Computed values

Task: estimate the r2SCAN result for tetragonal Ta2 V1 W3 (#123).
Answer: EFG tensor eigenvalue Vzz for V -0.51 ×10²¹ V/m², asymmetry parameter of the electric field gradient at V 0.00, absolute value of the nuclear quadrupole coupling constant of vanadium 0.636 MHz and highest V NQR frequency 0.136 MHz

Q: What does r2SCAN give for hexagonal La1 Sn1 Zn1 (#194)?
A: The phonon free energy at 50 K is 21 meV/atom, the phonon free energy at 100 K is 15 meV/atom, the phonon free energy at 200 K is -11 meV/atom, the phonon free energy at 298 K is -49 meV/atom, the phonon free energy at 600 K is -208 meV/atom and the phonon free energy at 1000 K is -480 meV/atom.

Q: What does r2SCAN give for Ca4NpN5 (I4/m)?
A: The hull distance is 0.0 meV/atom, the E_coh is 4.99 eV atom⁻¹, the calculated density is 5.34 g/cm³ and the formation enthalpy with spin-orbit coupling is -1.352 eV atom⁻¹.

Q: What does r2SCAN give for hexagonal Co1 Nb2 Zn3 (#194)?
A: The volume-normalized absorption cross section of a small nanosphere in water (400–700 nm) is 14 μm²/μm³ and the volume-normalized absorption cross section of a small nanosphere in water (700–1350 nm) is 4.5 μm²/μm³.